First-principles data

[r2SCAN meta-GGA] rhombohedral InGeSe [No. 166]: volume of the unit cell (hexagonal axes) = 507.6 Å³, number of formula units Z = 6
[r2SCAN+rVV10] LiGeSbSe3 [P1]: volume of the unit cell = 140.0 Å³, number of formula units Z = 1
[r2SCAN meta-GGA] monoclinic Y₅S₆ [No. 12]: volume of the unit cell = 502.7 Å³, number of formula units Z = 2
[GGA-PBE] face-centered cubic antimony: volume of the unit cell = 109.6 Å³, number of atoms in the cell = 4
[GGA-PBEsol] trigonal ScTlGeI₆ [No. 149]: volume of the unit cell = 356.1 Å³, number of atoms in the cell = 9
[r2SCAN+rVV10] orthorhombic BaPd₂Al [No. 59]: volume of the unit cell = 187.8 Å³, number of formula units Z = 2, volume per atom = 23.48 Å³
[HSE06 hybrid DFT] BaAl2SnO6 [R-3]: volume of the unit cell (hexagonal axes) = 424.3 Å³, number of atoms in the cell = 30
[r2SCANh] trigonal Cu₁₈Sc₁₇RhO₃₆ [No. 164]: volume of the unit cell (Z = 1) = 907.2 Å³, volume per atom = 12.60 Å³